Simulation summary

TlCdF3 fluoroperovskite [Pm-3m, #221] by DFT-r2SCAN → M_tot 0.00 μB per formula unit
Sc4Se3S [Cmmm, #65] by DFT-r2SCAN → total magnetic moment per formula unit 0.00 μB
CsNb19Sb5Te4 [P4mm, #99] by r2SCAN+rVV10 → magnetic moment 0.00 μB/formula unit
Ce3Pd3Bi4 [I-43d, #220] by revTPSS → total magnetic moment 0.00 μB per formula unit
CeOsSi3 [I4mm, #107] by DFT-PBE → net magnetic moment 0.00 μB per formula unit
Sr15Cu8SnIr8O48 [P1, #1] by r2SCAN+U (remark: the magnetic order is undecided) → net moment per formula unit 10.00 μB
MnRh5 [Cmmm, #65] by DFT-r2SCAN → net magnetic moment 2.00 μB/formula unit
SrTl2 [P6_3/mmc, #194] by DFT-r2SCAN → net moment 0.00 μB/formula unit
YScCu2 [Fm-3m, #225] by DFT-PBE → magnetic moment per formula unit 0.00 μB
CoVO(PO4) [C2/c, #15] by DFT-r2SCAN → total magnetic moment per formula unit 1.00 μB
V3NiSb5 [P-3m1, #164] by r2SCAN+rVV10 (remark: the magnetic order is undecided) → net magnetic moment 1.87 μB per formula unit
K2MnTiSe4 [I-4, #82] by DFT-r2SCAN → magnetic moment 0.00 μB/formula unit
AgBrF [P4/mmm] by optB86b-vdW → net moment 0.00 μB/formula unit
HfFe6Sn6 [P6/mmm, #191] by DFT-r2SCAN → magnetic moment 0.00 μB per formula unit
RuSi2O7 [P2_1/c, #14] by r2SCAN+rVV10 → magnetic moment 0.00 μB/formula unit
Li4Br3Cl [Pm-3m, #221] by r2SCAN+rVV10 → total magnetic moment 0.00 μB per formula unit